First-principles data

crystal	symmetry	theory	remark	result
H2CdO2	Cm	r2SCAN+D3(BJ)-ATM	-	unit cell volume (20 atoms) 197.4 Å³
Ga<sub>3</sub>Pu	Pm-3m, No. 221	r2SCAN	-	unit cell volume 76.06 Å³; number of atoms in the cell 4
Sc(AsF6)F2	C2/c	r2SCAN+rVV10	-	unit cell volume 1211 Å³; number of atoms in the cell 80
CaRuO4	I41/a	r2SCAN+rVV10	-	volume of the conventional unit cell 304.1 Å³; number of atoms in the cell 24
Co<sub>3</sub>Ni<sub>2</sub>Pt	P4/mmm, No. 123	EAM (force field)	-	unit-cell volume (Z = 1) 69.61 Å³
PbLiKCl<sub>6</sub>	R3, No. 146	r2SCAN+rVV10	-	volume of the unit cell (hexagonal axes) 731.7 Å³; number of atoms in the cell 27; volume per atom 27.10 Å³
B2 TaRu	-	AM05	-	cell volume V 30.91 Å³; number of formula units Z 1; volume per atom 15.46 Å³
HfVGe	I4/mmm	PBE	-	volume of the conventional unit cell (12 atoms) 200.2 Å³; volume per atom 16.68 Å³
PbLi<sub>2</sub>O<sub>3</sub>	C2/c, No. 15	r2SCAN+rVV10	-	cell volume V (Z = 4) 297.7 Å³
Ba3YIn2O4	P21/m	PBEsol	-	unit cell volume (20 atoms) 444.0 Å³
AlOs<sub>8</sub>	I4/mmm, No. 139	r2SCAN	-	unit cell volume 257.7 Å³; number of atoms in the cell 18
CoSb2O6	P-31m	r2SCAN	not the ground state	unit-cell volume 103.9 Å³; number of formula units Z 1
Ga<sub>2</sub>Fe<sub>2</sub>S<sub>5</sub>	P-3m1, No. 164	r2SCAN+rVV10	-	volume of the unit cell 170.1 Å³; number of formula units Z 1; volume per atom 18.90 Å³
Ti<sub>2</sub>Ni	P-3m1, No. 164	RPBE	-	conventional cell volume 46.40 Å³; number of atoms in the cell 3; volume per atom 15.47 Å³
ferroelectric LiNbO3	R3c	WC	-	volume of the unit cell (hexagonal axes) 319.0 Å³; number of atoms in the cell 30
RbPb2AsBr2	P-6m2	r2SCAN	-	unit cell volume 202.4 Å³; number of formula units Z 1
Al<sub>5</sub>Ni<sub>3</sub>Mo<sub>4</sub>B<sub>4</sub>	I-4m2, No. 119	r2SCAN	-	cell volume 366.7 Å³; number of formula units Z 2
GaAlPBi	P-4m2	PBEsol	-	unit cell volume 203.7 Å³; number of atoms in the cell 8; volume per atom 25.46 Å³
La<sub>2</sub>BC	Cmcm, No. 63	r2SCAN	-	volume of the unit cell (16 atoms) 346.1 Å³; volume per atom 21.63 Å³
HfS2	Pa-3	rev-vdW-DF2	-	volume of the conventional unit cell 244.8 Å³; number of formula units Z 4
Zr<sub>2</sub>TaHfGe<sub>2</sub>	P4mm, No. 99	LDA	-	unit cell volume (6 atoms) 108.3 Å³
AlGa<sub>3</sub>Sb<sub>4</sub>	P3m1, No. 156	r2SCAN+D3(BJ)	-	volume of the unit cell 227.6 Å³; number of formula units Z 1
BaBiO3	Pm-3m	r2SCAN+rVV10	-	cell volume V (5 atoms) 82.55 Å³
CuGaAl2	P4/mmm	r2SCAN	-	conventional cell volume (Z = 1) 59.52 Å³
Al<sub>3</sub>AgCd<sub>4</sub>	P4/mmm, No. 123	PBEsol	-	unit cell volume (Z = 1) 150.7 Å³; volume per atom 18.84 Å³
Li3TaSe2Te2	Cc	MACE-MPA-0 (machine-learned potential)	-	conventional cell volume (Z = 4) 1088 Å³
BaLaN	P4/nmm	HSE12s	-	volume of the unit cell 198.8 Å³; number of atoms in the cell 6; volume per atom 33.14 Å³
Au<sub>8</sub>Rh	I4/mmm, No. 139	r2SCAN	-	cell volume (Z = 2) 307.6 Å³
Ho2CoGe2	C2/m	PBE	-	unit cell volume (20 atoms) 391.4 Å³
AlGaP<sub>2</sub>	R3m, No. 160	revTPSS	-	unit cell volume (hexagonal axes) 490.7 Å³; number of atoms in the cell 24
Ga2AlP3	I-4m2	r2SCAN	-	volume of the unit cell 243.8 Å³; number of atoms in the cell 12; volume per atom 20.32 Å³
ZnCdAs4	F222	r2SCAN	-	volume of the unit cell 561.3 Å³; number of formula units Z 4; volume per atom 23.39 Å³